Simulation summary

hexagonal Ca-Ni-Ga compound CaNi2Ga3 [#191]
functional: r2SCAN meta-GGA
volume of the conventional unit cell (Z = 1): 94.62 Å³

rhombohedral LiHF2 (lithium bifluoride) [#166]
functional: r2SCAN meta-GGA
volume of the conventional unit cell (hexagonal axes, Z = 3): 99.35 Å³
volume per atom: 8.279 Å³

tetragonal CaAgTe2 (calcium silver telluride) [#123]
functional: TPSS
volume of the conventional unit cell (Z = 1): 115.8 Å³
volume per atom: 28.95 Å³

monoclinic Cd2VAsO7 [#12]
functional: PET-OMat-S (machine-learned potential)
volume of the conventional unit cell: 646.1 Å³
number of formula units Z: 4
volume per atom: 14.68 Å³

monoclinic C6H4Br2O2S [#7]
functional: r2SCAN+D3(BJ)
volume of the conventional unit cell: 405.7 Å³
number of atoms in the cell: 30

orthorhombic Co-Ni compound CoNi [#51]
functional: GGA-PBEsol
volume of the conventional unit cell: 41.64 Å³
number of atoms in the cell: 4

tetragonal Lu2GeMoO8 [#82]
functional: HSE06 hybrid DFT
volume of the conventional unit cell (24 atoms): 276.3 Å³

trigonal Rb-Pd compound Rb4Pd [#164]
functional: r2SCAN+rVV10
volume of the conventional unit cell (10 atoms): 653.1 Å³

Ni(OH)3 [R3c]
functional: r2SCAN+U+rVV10
volume of the conventional unit cell (hexagonal axes): 288.1 Å³
number of formula units Z: 6

orthorhombic BaSrMgGe2 (barium strontium magnesium germanide) [#38]
functional: r2SCAN meta-GGA
volume of the conventional unit cell: 580.8 Å³
number of atoms in the cell: 20

antiperovskite lithium oxychloride
functional: DFT-LDA
volume of the conventional unit cell (5 atoms): 54.28 Å³
volume per atom: 10.86 Å³

c-zirconia
functional: DFT-LDA
volume of the conventional unit cell: 127.5 Å³
number of atoms in the cell: 12

monoclinic Ta-W compound TaW [#6]
functional: DFT-LDA
volume of the conventional unit cell: 97.18 Å³
number of atoms in the cell: 6

cubic Cs6TeSO8F2 [#216]
functional: GGA-PBEsol
volume of the conventional unit cell: 1744 Å³
number of formula units Z: 4

tetragonal Au2GaAsSe4 [#82]
functional: LAK
volume of the conventional unit cell: 439.3 Å³
number of formula units Z: 2
volume per atom: 27.46 Å³

CrB-type NbB [Cmcm]
functional: AM05
volume of the conventional unit cell: 89.32 Å³
number of formula units Z: 4